| Crystal | Space group | Case | Method | Remark | Result |
|---|---|---|---|---|---|
| amorphous lanthanum-silicon-oxygen (18.2 at.% La, 18.2 at.% Si and 63.6 at.% O) | - | Pt$_{Si}$ center, mean over sites | HSE06 | this method failed its lab check; a learned potential made the glass | (−2/−4) transition level above the valence band 3.89 eV; (−2/−4) transition level below the conduction band 1.94 eV |
| MgGa2O4 | R3m | - | MS1 | - | formation enthalpy -2.23 eV/atom |
| Co3Ni | I4/mmm | at 2 GPa | PBEsol | - | ρ 9.485 g/cc; avg. NN distance r$_{NN}$ 2.438 angstrom; Co-site bond distance averaged over the first neighbor shell 2.551 angstrom |
| SrAu3Be | P4/nmm | - | r2SCAN | - | density of states at the Fermi level 0.31 per eV per atom |
| copper(001)/tellurium dioxide (101) (paratellurite structure) | - | - | r²SCAN+rVV10 | this method failed a lab check: a work of adhesion's change between two substrates | ideal work of separation 0.850 J m-2; work of adhesion W$_{ad}$ (at most 2γ_metal) 0.853 J m-2; Young contact angle θ$_Y$ 125 deg |
| amorphous Si0.6La0.4O1.8 on GaN | - | - | dielectric-dependent PBE0 | a learned potential made the glass | calculated E$_g$ of the dielectric 7.35 eV |
| face-centered cubic silver(100) on a rhombohedral Ba$_3$Nb$_2$O$_8$(01$\bar{1}$5) substrate, coincidence cell 4 | - | - | r²SCAN+rVV10 | - | minimum distance across the interface d$_{min}$ 2.33 angstrom; potential step due to the interface dipole 0.967 eV |
| cubic cesium chloride (110)/monoclinic zirconium trisulfide (001) interface | - | - | r²SCAN+rVV10 with HSE06 band edges | - | hole barrier from CsCl into ZrS$_3$ -0.136 eV; electron barrier from ZrS$_3$ into CsCl 4.49 eV |
| L12 Pt3Ag | Pm-3m | at 600 K | r2SCAN | - | heat-carrier mean free path (median) 5.5 nm; median speed of heat-carrying phonons 1.7 km/s; thermal-conductivity-weighted median phonon lifetime 2.9 ps |
| Zn$_3$STe$_2$ | No. 44 | - | r2SCAN | - | V/N 25.3 A^3/atom |
| BaCu$_2$Se$_2$ | No. 139 | - | r2SCAN | - | Ba phonon band center 74 cm^-1; Cu phonon band center 88 cm^-1; Se phonon band center 135 cm^-1 |
| Fr$_2$VTeSe$_2$ | No. 12 | - | r²SCAN+rVV10 | - | electron effective mass at 21° from the normal to the ab plane 3.1 m_0; effective mass of electrons at an angle of 2° to [10$\bar{1}$] 6.5 m_0; electron effective mass along b 16 m_0 |
| La3Hf | I4/mmm | - | r2SCAN | - | plasma frequency 3.99 eV; rms Fermi velocity ⟨v_F²⟩^(1/2) 4.05 ×10⁵ m/s; resistivity–mean free path product (ρλ) 13.1 ×10⁻¹⁶ Ω m²; smallest intraband plasma frequency 3.99 eV; ħω_p (max) 4.00 eV; ρ × λ (best axis) 13.0 ×10⁻¹⁶ Ω m² |
| CuGa$_2$SeS$_3$ | No. 1 | - | HSE06 | - | optical permittivity ε$_{opt}$ 9.72; optical refractive index 3.12; birefringence Δn 0.640; below-gap reflectance 0.264; clamped-ion polarisability 26.4 Å³ per formula unit |
| Hf$_3$Ga$_2$Al$_4$ | No. 12 | - | r2SCAN | - | CIELAB lightness L* 78; CIE a* -1; CIELAB b* (+ yellow, − blue) 1; CIELAB chroma 1 |
| Hg$_3$(BO$_3$)$_2$ | No. 167 | Vac$_{B}^{×}$ center, B-rich | r²SCAN+rVV10 | - | formation energy of the unrelaxed defect 10.69 eV; change in net magnetic moment 1 μ_B |